Simulation summary

When melt-quenched amorphous tantalum niobium silicon oxide (Nb/(Ta+Nb+Si) = 0.36, Si/(Ta+Nb+Si) = 0.1) is calculated with r2SCAN+rVV10 (remark: a learned potential made the glass), the optical dielectric constant is 4.12 and the static permittivity ε_s is 18.7.
We ran r2SCAN+rVV10 on melt-quenched amorphous Se-As-Ge (11 at.% As and 11 at.% Ge, balance Se) (remark: a learned potential made the glass) and found that its optical dielectric constant is 6.96 and its static permittivity ε_s is 8.64.
We ran r2SCAN+rVV10 on melt-quenched amorphous tin indium tungsten oxide (Sn0.8In0.12W0.08O2.02) (remark: a learned potential made the glass) and found that its optical dielectric constant is 4.30 and its static permittivity ε_s is 15.9.
We ran r2SCAN+rVV10 on amorphous Ge22As19Se31Te28 (remark: a learned potential made the glass) and found that its optical dielectric constant is 10.5 and its static permittivity ε_s is 15.1.
When melt-quenched amorphous Te-Ge-S (26 at.% Ge and 25 at.% S, balance Te) is calculated with r2SCAN+rVV10 (remark: a learned potential made the glass), the optical dielectric constant is 11.2 and the static permittivity ε_s is 18.5.
We ran r2SCAN+rVV10 on melt-quenched amorphous HfSiON (36.5 at.% Hf, 1.9 at.% Si, 30.8 at.% O and 30.8 at.% N) (remark: a learned potential made the glass) and found that its optical dielectric constant is 6.07 and its static permittivity ε_s is 25.8.
We ran r2SCAN+rVV10 on amorphous Si56La36Ti8 oxide (remark: a learned potential made the glass) and found that its optical dielectric constant is 3.10 and its static permittivity ε_s is 12.2.
We ran r2SCAN+rVV10 on melt-quenched amorphous SiMgBaAlON (24.6 at.% Si, 6.8 at.% Mg, 4.4 at.% Ba, 4 at.% Al, 48.2 at.% O and 12.1 at.% N) (remark: a learned potential made the glass) and found that its optical dielectric constant is 2.81 and its static permittivity ε_s is 8.20.